How well do first-principles methods describe scheelite-type PbWO4 (I41/a)?

### Heat capacity at 300 K
| source | value | notes |
|---|---|---|
| PBEsol | 120.2 J/(K mol PbWO4) | calculated |
| PET-OMAD-S (machine-learned potential) | 121.1 J/(K mol PbWO4) | calculated |
| lab | 28.63 cal/(mol K) | heat capacity, 298 K |
| lab | 119.64 J/(mol K) | heat capacity, 298 K |

### Density
| source | value | notes |
|---|---|---|
| r2SCAN | 8.36 g/cm³ | calculated |
| r2SCAN+rVV10 | 8.52 g/cm³ | calculated |
| r2SCAN+U | 8.36 g/cm³ | calculated |
| PBE | 8.03 g/cm³ | calculated |
| HSE06 | 8.25 g/cm³ | calculated |
| PBEsol | 8.499 g/cm³ | calculated |
| LDA | 8.909 g/cm³ | calculated |
| HSE06+D3 | 8.56 g/cm³ | calculated |
| r2SCANh | 8.4 g/cm³ | calculated |
| lab | 8.3 g/cm³ | scheelite, single crystal |
| lab | 8.28 g/cm³ | tetragonal |
| lab | 8.52 g/cm³ | - |
| lab | 8.411 g/cm³ | stolzite, tetragonal, X-ray |